According to r²SCAN, Mn₃Cu₃GeP₂ (No. 189) has a volume of the conventional unit cell of 123.4 Å³ and a number of formula units Z of 1.